Computed values

Mg4CuGa (space group C2/c) by r²SCAN -> absorptive part of the interband relative permittivity at 0.5 eV 131, absorptive part of the interband relative permittivity at 0.75 eV 77, absorptive part of the interband relative permittivity at 1 eV 60, absorptive part of the interband relative permittivity at 1.25 eV 47, absorptive part of the interband relative permittivity at 1.5 eV 35, absorptive part of the interband relative permittivity at 2 eV 22
Ba₃Cu₂Al₉ (space group Immm) by r²SCAN -> elastic shear modulus 37.3 GPa, Young's modulus 89.4 GPa, Poisson's ratio 0.20, mass density 3.96 g cm⁻³, bulk modulus 47.7 GPa, universal anisotropic index 0.26
Sb₂AsS₂ (space group C2/m) by r2SCAN + SOC (remark: The undoped crystal's own electrons and holes change the coefficient by 10 μV/K or more up to 10¹⁸ per cm³ at 600 K and up to 10¹⁹ at 900 K, and the second set's often at heavier doping and lower temperature too. Those values, of which some even have their sign reversed, hang on the gap, and on giving electrons and holes the same relaxation time. r2SCAN usually makes a gap too narrow. HSE06 gives these bands a gap of 0.59 eV) -> S_undoped(300 K) -189 μV/K, S_undoped(600 K) -117 μV/K, S_undoped(900 K) -101 μV/K
Sn₆Te₃Se₂S (space group C2/m) by r2SCAN+rVV10 -> tellurium 5p band centre (filled states only, Fermi level at zero) -3.38 eV, Se 4p PDOS per atom integrated over occupied states 4.5, selenium 4p band centre (filled states only, Fermi level at zero) -3.74 eV, S 3p PDOS per atom integrated over occupied states 4.6, sulfur 3p band centre (filled states only, Fermi level at zero) -3.89 eV
SrScSn (space group P4/nmm) by GAM (remark: doubtful: it relaxed to a cell whose proportions differ from the given one's by over 8%) -> DOS within ~0.2 eV of EF 1.411 states/eV per atom
ScGaO₃ (space group C2/c), gallium–scandium anti-site defect pair, charge: 0 by r²SCAN -> formation energy of a close antisite pair 1.04 eV
Sr₃CaRh (space group Ima2) by r²SCAN -> real part of the dielectric function at 633 nm -4.1, imaginary permittivity ε″ at 633 nm 7.8
NaZnAsO₄·2H₂O (space group P1̄) by r²SCAN -> energy above hull (E_hull) 28 meV per atom, cohesion energy 3.82 eV/atom, mass density 3.22 g cm⁻³
NiFeHfO5 (space group Pmmn) by r2SCAN+U -> largest local moment 3.77 μ_B, magnetic polarization J 0.00 T, FM stabilisation energy against the most favourable competing order -85 meV per magnetic atom
Pb₃Fe₂(PO₄)₄ (space group P2₁/c) by r2SCAN+U -> magnetic moment per atom 0.00 μB per atom
Na₂CdSe₂ (space group P3m1) by r2SCAN+rVV10 -> atomic volume 24.6 Å³/atom
GdCo₃B₂ (space group P6/mmm) by r²SCAN -> formation energy per atom -0.37 eV/atom
Sc₃PtNi₂ (space group P4/mmm) by HSE -> formation energy per atom -0.80 eV/atom
Sc₂Ag₂AlGa (space group Amm2) by HSE -> DOS within ~0.4 eV of EF 0.491 states/eV per atom
La₃ZrS₅ (space group C2/m), NSP calculation by r2SCAN+rVV10 -> formation energy per atom -2.32 eV/atom
B2 RuAl (space group Pm-3m), +3% shear strain between [001] and [110] by PET-MAD-S 1.6 (machine-learned potential) -> lowest ω_opt(Γ) (< 0 if imaginary) 300.3 cm-1
FeB-type TiSi (space group Pnma) by r²SCAN -> electric field gradient Vzz at Ti 0.71 ×10²¹ V/m², electric field gradient asymmetry η at the titanium nucleus 0.86, size of the Ti NMR quadrupolar coupling CQ 4.24 MHz, highest Ti NQR frequency 0.835 MHz, electric field gradient Vzz at Si -1.27 ×10²¹ V/m², electric field gradient asymmetry η at the silicon nucleus 0.43
bixbyite In₂O₃, Mg_In–Mo_In center by r²SCAN (remark: at or just beyond a band edge in HSE06) -> ε(+/0) − Ev 2.16 eV
Ba₆RhPt (space group Amm2) by r2SCAN+rVV10 -> total spin magnetization with SOC 0.47 μB per formula unit
Ca₄RhAg (space group P4/mmm) by r²SCAN -> electric field gradient Vzz at Ag -0.66 ×10²¹ V/m², electric field gradient asymmetry η at the silver nucleus 0.00
Tutton salt Tl₂Mg(SeO₄)₂·6H₂O by r2SCAN shifted to the HSE06 gap -> refractive index in the long-wavelength limit 1.68, optical dielectric constant 2.81, optical constant n at 589 nm 1.70, double refraction at long wavelengths 0.007, double refraction for 589 nm light 0.007, Abbe number 39; vs experiment: refractive index 1.6337 (at 589 nm, middle principal value), size of the birefringence 0.0154 (monoclinic Tutton's salt, single crystal, at 589 nm)
FeCrF₆ (space group R3̄), T = 300 K by r2SCAN+U -> lattice thermal conductivity 10 W/(m·K), lattice thermal conductivity κl in the absence of isotopic disorder 10 W/(m·K), phonon thermal conductivity κph in grains of size 100 nm 7.6 W/(m·K), thermal diffusivity due to phonons 3.7 mm²/s, CV/V 2.78 MJ/(m³ K), heat-capacity-weighted anharmonic linewidth (% of frequency) 1.8
Nb₄SnB₂As (space group P6̄m2) by r²SCAN -> absorptive part of the interband relative permittivity at 3 eV 16, absorptive part of the interband relative permittivity at 5 eV 15
NaGeSb (space group P63mc), (0001) surface by r²SCAN (remark: may be polar) -> specific surface energy 0.62 J/m^2
PbV₆O₁₁ (space group Cc) by r2SCAN+U -> bandgap pressure coefficient αP -11.6 meV/GPa, computed V(dE_g/dV) 1.89 eV, computed dE_g^dir/d ln V 1.62 eV, log-log slope of magnetic moment versus volume 0.26, bulk modulus 162 GPa
InAl₃P₂As₂ (space group Cm) by r²SCAN -> lowest ω_opt(Γ) (< 0 if imaginary) 67.94 cm-1
CaSn4Te5 (space group Immm), electrons by r2SCAN + SOC (remark: The undoped crystal's own electrons and holes change the coefficient by 10 μV/K or more up to 10¹⁸ per cm³ at 600 K and up to 10¹⁹ at 900 K, and the second set's often at heavier doping and lower temperature too. Those values, of which some even have their sign reversed, hang on the gap, and on giving electrons and holes the same relaxation time. r2SCAN usually makes a gap too narrow. HSE06 gives these bands a gap of 0.40 eV) -> maximum S²σ/τ at 300 K 14 ×10¹⁰ W/(m K² s), maximum S²σ/τ at 600 K 54 ×10¹⁰ W/(m K² s), maximum S²σ/τ at 900 K 110 ×10¹⁰ W/(m K² s)
PaCo₂Ni (space group P4/mmm) by r²SCAN -> N(EF) 0.62 per eV per atom
ZnThN₂ (space group R3̄m) by r²SCAN -> energy above hull (E_hull) 0.0 meV per atom, cohesion energy 5.37 eV/atom, mass density 7.41 g cm⁻³, ΔEf with SOC -1.126 eV/atom
Zr₂Se₃Te (space group Cm), nanosheet, 2-layer slab by rVV10 -> cleaving energy 0.40 J/m^2
MnSc2Se4 (space group C2/m) by r²SCAN -> average Bader charge of Mn 1.20 e, average Bader charge of Sc 1.79 e, average Bader charge of Se -1.20 e
Pb₃TiO₅ (space group P2₁/m) by HSE -> computed smallest direct gap 3.45 eV, computed Eg (with SOC) 2.73 eV, mass density 8.15 g cm⁻³, formation energy with respect to competing phases 10 meV per atom